Computed values

compound	space group	method	result
Ge4Te9	Pca21	r2SCAN+rVV10 shifted to the HSE06 gap	refractive index n (λ → ∞) 3.22; optical permittivity ε_opt 10.4; refractive index at a wavelength of 589 nm 3.98; birefringence Δn at long wavelengths 0.348; optical birefringence at 589 nm 0.745; direct absorption edge (α = 1 μm⁻¹) 1.35 eV
SnLi2KF8	P-1	r2SCAN	VBM offset between the two spin channels 0.35 eV; spin splitting between the conduction band edges 3.56 eV
SnGa3In12	Pmmm	r2SCAN	elastic constant C11 60.2 GPa; elastic constant C12 39.5 GPa; elastic constant C13 36.7 GPa; elastic constant C22 47.7 GPa; elastic constant C23 40.6 GPa; elastic constant C33 60.1 GPa
Pt3Ge	C2/m	r2SCAN	elastic constant C11 281 GPa; elastic constant C12 196 GPa; elastic constant C13 194 GPa; elastic constant C22 263 GPa; elastic constant C23 172 GPa; elastic constant C33 256 GPa
Cs2KLi2I5	C2/m	r2SCAN	volume per atom 41.8 Å^3/atom
Fe5NiO8	C2/m	r2SCAN+U	magnetic moment per atom 0.43 Bohr magnetons per atom
In2ZnBa8	C2/m	r2SCAN	G 9.2 GPa; Young modulus 22.6 GPa; Poisson coefficient 0.23; density 4.57 g cm⁻³; hydrostatic bulk modulus 13.6 GPa; universal anisotropy factor A_U 0.48
Sc4GeTe4	C2/m	r2SCAN+rVV10	Bader partial charge averaged over Sc sites 1.64 e; Bader partial charge averaged over Ge sites -1.90 e; Bader partial charge averaged over Te sites -1.17 e